Computed values

La2PdZnAs2O2 (space group P-4m2), +0.8% biaxial strain in the (110) plane | PBEsol (remark: without LO-TO splitting) | ω<sub>max</sub>(Γ): 426 cm^-1
CuCr<sub>4</sub>GeS<sub>8</sub> (space group #216) | r2SCAN (remark: without LO-TO splitting) | ω<sub>max</sub>(Γ): 377 cm^-1
Zr3NbIn2C2 (space group P3m1) | PBEsol (remark: without LO-TO splitting) | ω<sub>max</sub>(Γ): 599 cm^-1
C<sub>10</sub>H<sub>14</sub>FeN<sub>4</sub>O<sub>12</sub> (space group #2), 4 GPa | r2SCAN+rVV10 (remark: without LO-TO splitting) | ω<sub>max</sub>(Γ): 3610 cm^-1
AgAlGeSe<sub>4</sub> (space group #82) | r2SCAN+rVV10 (remark: without LO-TO splitting) | ω<sub>max</sub>(Γ): 365 cm^-1
AgCuPSe<sub>4</sub> (space group #82) | r2SCAN+rVV10 (remark: without LO-TO splitting) | ω<sub>max</sub>(Γ): 408 cm^-1
D019 Fe3Ga (space group P63/mmc) | r2SCAN (remark: has imaginary modes; without LO-TO splitting) | ω<sub>max</sub>(Γ): 305 cm^-1
RbBrF<sub>2</sub> (space group #166) | vdW-DF-cx (remark: without LO-TO splitting) | ω<sub>max</sub>(Γ): 441 cm^-1
Tb2B (space group R-3m) | SevenNet-l3i5 (machine-learned potential) (remark: doubtful: it relaxed to a cell whose proportions differ from the given one's by over 8%; without LO-TO splitting) | ω<sub>max</sub>(Γ): 358 cm^-1
tI16-B<sub>2</sub>CO, 5 GPa | PBEsol (remark: without LO-TO splitting) | ω<sub>max</sub>(Γ): 1228 cm^-1
Sr<sub>3</sub>Cr<sub>2</sub>O<sub>6</sub> (space group #139) | r2SCAN (remark: without LO-TO splitting) | ω<sub>max</sub>(Γ): 684 cm^-1
LiBaBO<sub>3</sub> (space group #14) | r2SCAN (remark: without LO-TO splitting) | ω<sub>max</sub>(Γ): 1294 cm^-1
InGa<sub>3</sub>P<sub>3</sub>Sb (space group #6), shear strain of +4.5% between the [010] and [100] directions | r2SCAN (remark: without LO-TO splitting) | ω<sub>max</sub>(Γ): 346 cm^-1
Si<sub>5</sub>C<sub>2</sub>Ge<sub>3</sub> (space group #8) | PET-OMat-S (machine-learned potential) (remark: without LO-TO splitting) | ω<sub>max</sub>(Γ): 727 cm^-1
WOCl<sub>4</sub> (space group #79) | r2SCAN+rVV10 (remark: without LO-TO splitting) | ω<sub>max</sub>(Γ): 820 cm^-1
PdPt<sub>2</sub>NiGe<sub>2</sub> (space group #156) | PBEsol (remark: without LO-TO splitting) | ω<sub>max</sub>(Γ): 258 cm^-1
PtPb<sub>2</sub> (space group #225) | PET-MAD-S 1.6 (machine-learned potential) (remark: without LO-TO splitting) | ω<sub>max</sub>(Γ): 102 cm^-1
Ti<sub>3</sub>MoSi<sub>2</sub> (space group #164) | PET-OMat-S (machine-learned potential) (remark: without LO-TO splitting) | ω<sub>max</sub>(Γ): 375 cm^-1
CaGeF<sub>6</sub> (space group #225) | PET-MAD-S 1.6+D3(BJ) (machine-learned potential) (remark: without LO-TO splitting) | ω<sub>max</sub>(Γ): 671 cm^-1
Hf<sub>4</sub>Ru<sub>2</sub>NiGa (space group #166) | SevenNet-0 (machine-learned potential) (remark: without LO-TO splitting) | ω<sub>max</sub>(Γ): 141 cm^-1
CuAlSe<sub>2</sub> (space group #84), +2.25% biaxial strain parallel to (001), zero out-of-plane strain | r2SCAN (remark: without LO-TO splitting) | ω<sub>max</sub>(Γ): 434 cm^-1
SrPt(PO<sub>4</sub>)<sub>2</sub> (space group #15) | r2SCAN (remark: without LO-TO splitting) | ω<sub>max</sub>(Γ): 1210 cm^-1
PdNiAuIn (space group Pmmm), -2% biaxial strain in the (001) plane | SevenNet-0 (machine-learned potential) (remark: doubtful: it relaxed to a cell whose proportions differ from the given one's by over 8%; without LO-TO splitting) | ω<sub>max</sub>(Γ): 200 cm^-1
AuGaSe<sub>2</sub> (space group #115) | r2SCAN (remark: without LO-TO splitting) | ω<sub>max</sub>(Γ): 252 cm^-1